DFT results

crystal  space group  system  functional  remark  result
PbAg2Se2  P-3m1  -  r²SCAN  doubtful  ε∞ (isotropic average) 13.55; orientationally averaged refractive index in the long-wavelength limit 3.681
BiPSe2I2  Pm  -  r²SCAN  doubtful  ε∞ (isotropic average) 9.985; orientationally averaged refractive index in the long-wavelength limit 3.160
Li2AgAl3Te6  P31m  -  GGA-PBEsol  doubtful  ε∞ (isotropic average) 10.54; orientationally averaged refractive index in the long-wavelength limit 3.246
Ca3Al2Te6  R3  -  r²SCAN  doubtful  ε∞ (isotropic average) 5.957; orientationally averaged refractive index in the long-wavelength limit 2.441
RbIBrCl  R3m  -  r²SCAN  -  ε∞ (isotropic average) 3.348; orientationally averaged refractive index in the long-wavelength limit 1.830; refractive index difference ne − no 0.544
ZnSiAsP  I212121  -  GGA-PBEsol  doubtful  ε∞ (isotropic average) 11.80; orientationally averaged refractive index in the long-wavelength limit 3.436
Zn4Sb2IBr  I-4  -  GGA-PBEsol  doubtful  ε∞ (isotropic average) 8.992; orientationally averaged refractive index in the long-wavelength limit 2.999
tetragonal double perovskite Sr2GaSbO6  -  -  r2SCAN+D3(BJ)  -  ε∞ (isotropic average) 3.961; orientationally averaged refractive index in the long-wavelength limit 1.990; refractive index difference ne − no 0.008
CsRbHfCl2I4  Cm  -  DFT-LDA  -  ε∞ (isotropic average) 3.855; orientationally averaged refractive index in the long-wavelength limit 1.964
KNaSb2O4  C2  -  PBEsol+D3(BJ)  -  ε∞ (isotropic average) 3.802; orientationally averaged refractive index in the long-wavelength limit 1.950
Ca2RuH6  Fm-3m  -  GGA-PBEsol  -  ε∞ (isotropic average) 4.837; orientationally averaged refractive index in the long-wavelength limit 2.199; refractive index difference ne − no 0.000
RbLi2VO4  I-42m  -  BLYP  -  ε∞ (isotropic average) 3.139; orientationally averaged refractive index in the long-wavelength limit 1.772; refractive index difference ne − no 0.042
Rb4HCl3  Cmmm  -  r²SCAN  -  ε∞ (isotropic average) 2.320; orientationally averaged refractive index in the long-wavelength limit 1.523
Mg2Cd3S2Se3  R3m  on the lattice of Mg2Zn3S2Se3  r²SCAN  -  ε∞ (isotropic average) 5.210; orientationally averaged refractive index in the long-wavelength limit 2.283
CsAgCdSe2  Cmme  -  r2SCAN+D3(BJ)-ATM  -  ε∞ (isotropic average) 4.948; orientationally averaged refractive index in the long-wavelength limit 2.224
CsRb2InBr4  P2/m  +1.2% uniaxial strain along [010]  r²SCAN  -  ε∞ (isotropic average) 2.895; orientationally averaged refractive index in the long-wavelength limit 1.702